{"formula": "As₂Cl₂VW", "sg": "P-6m2", "xc": "PBE+D3(BJ)", "volume of the unit cell [Å³]": 104.0, "number of atoms in the cell": 6}
{"formula": "Mn6Co5Ni", "sg": "Immm", "xc": "r²SCAN", "volume of the unit cell (24 atoms) [Å³]": 279.0}
{"formula": "BZr", "sg": "Cmcm", "xc": "r²SCAN", "volume of the unit cell (8 atoms) [Å³]": 108.3, "volume per atom [Å³]": 13.54}
{"formula": "La2InSb", "sg": "Cmcm", "xc": "r²SCAN+rVV10", "volume of the unit cell [Å³]": 547.7, "number of formula units Z": 4}
{"formula": "ordered AgScTe₀.₅Se₁.₅", "sg": "Fmm2", "xc": "MACE-MPA-0 (machine-learned potential)", "volume of the unit cell [Å³]": 963.0, "number of atoms in the cell": 32}
{"formula": "C₂GePb₅", "sg": "Pmm2", "xc": "PET-MAD-S 1.6 (machine-learned potential)", "volume of the unit cell [Å³]": 212.2, "number of formula units Z": 1}
{"formula": "Cu₃Ga₄Pt", "sg": "P4/mmm", "xc": "HSE06", "volume of the unit cell [Å³]": 113.8, "number of atoms in the cell": 8}
{"formula": "BeO₃Si", "sg": "Aem2", "xc": "HSE06", "volume of the unit cell (Z = 4) [Å³]": 211.6, "volume per atom [Å³]": 10.58}
{"formula": "CsMg₂RbSb₂", "sg": "P4mm", "xc": "PET-MAD-S 1.6 (machine-learned potential)", "volume of the unit cell [Å³]": 211.2, "number of formula units Z": 1}
{"formula": "FeInAl2", "sg": "I4/mmm", "xc": "SevenNet-0 (machine-learned potential)", "volume of the unit cell [Å³]": 126.6, "number of formula units Z": 2}
{"formula": "O₅TaV", "sg": "Cm", "xc": "MACE-MPA-0+D3(BJ) (machine-learned potential)", "volume of the unit cell (Z = 2) [Å³]": 184.9}
{"formula": "LaCu3Ga2", "sg": "Cmmm", "xc": "r²SCAN", "volume of the unit cell (12 atoms) [Å³]": 199.4, "volume per atom [Å³]": 16.62}
{"formula": "PuPd2Si2", "sg": "I4/mmm", "xc": "r²SCAN", "volume of the unit cell (Z = 2) [Å³]": 172.8, "volume per atom [Å³]": 17.28}
{"formula": "RhIrO4", "sg": "P2/c", "xc": "r²SCAN", "volume of the unit cell [Å³]": 124.6, "number of formula units Z": 2}
{"formula": "CuPt-ordered GaP₀.₅As₀.₅", "xc": "r²SCAN", "volume of the unit cell (hexagonal axes, 12 atoms) [Å³]": 257.6}
{"formula": "rutile F₂Mg", "sg": "P4₂/mnm", "xc": "LDA+U", "volume of the unit cell [Å³]": 63.87, "number of atoms in the cell": 6, "volume per atom [Å³]": 10.65}
{"formula": "Nb2MnRu", "sg": "Fm-3m", "xc": "revTPSS", "volume of the unit cell [Å³]": 239.5, "number of atoms in the cell": 16}
{"formula": "BiSe2", "sg": "C2/m", "xc": "HSE06+D3", "volume of the unit cell [Å³]": 669.6, "number of atoms in the cell": 24, "volume per atom [Å³]": 27.90}
{"formula": "antifluorite K2O", "sg": "Fm-3m", "xc": "r²SCAN", "volume of the unit cell (Z = 4) [Å³]": 258.0, "volume per atom [Å³]": 21.50}
{"formula": "LaLu₂Rh", "sg": "P4/mmm", "xc": "r²SCAN", "volume of the unit cell [Å³]": 103.7, "number of formula units Z": 1, "volume per atom [Å³]": 25.93}
{"formula": "GeN₂OSi", "sg": "Cm", "xc": "PBEsol", "volume of the unit cell (20 atoms) [Å³]": 256.4}
{"formula": "MoS₄V", "sg": "C2/m", "xc": "r²SCAN+D3(BJ)", "volume of the unit cell [Å³]": 413.4, "number of atoms in the cell": 24}
{"formula": "wurtzite CdS", "sg": "P63mc", "xc": "revTPSS", "volume of the unit cell (Z = 2) [Å³]": 103.0}
{"formula": "HfZr3CN3", "sg": "R3m", "xc": "PET-OMat-S (machine-learned potential)", "volume of the unit cell (hexagonal axes, 24 atoms) [Å³]": 294.5}
{"formula": "Ba₂Mo₂NO₅", "sg": "P4/mmm", "xc": "r²SCAN", "volume of the unit cell (Z = 1) [Å³]": 131.7}
{"formula": "B2 YMg", "sg": "Pm-3m", "xc": "PBE", "volume of the unit cell [Å³]": 54.82, "number of atoms in the cell": 2}
{"formula": "Al₃Mn₂Os", "sg": "P4/mmm", "xc": "PBEsol", "volume of the unit cell (Z = 1) [Å³]": 77.55, "volume per atom [Å³]": 12.93}
{"formula": "CdFPSr", "sg": "P4/nmm", "xc": "r²SCAN+rVV10", "volume of the unit cell [Å³]": 159.0, "number of atoms in the cell": 8, "volume per atom [Å³]": 19.88}
{"formula": "CuSb₂Se₆", "sg": "C2/m", "xc": "r²SCAN+rVV10", "volume of the unit cell [Å³]": 457.6, "number of formula units Z": 2}
{"formula": "Ba2MgGe2O7", "sg": "P-421m", "xc": "r²SCAN", "volume of the unit cell [Å³]": 391.2, "number of formula units Z": 2}
{"formula": "AlInO₂", "sg": "R-3m", "xc": "PBEsol", "volume of the unit cell (hexagonal axes) [Å³]": 138.9, "number of formula units Z": 3}
{"formula": "Pd₆ScSn₂", "sg": "P-62m", "xc": "r²SCAN", "volume of the unit cell [Å³]": 151.1, "number of formula units Z": 1, "volume per atom [Å³]": 16.79}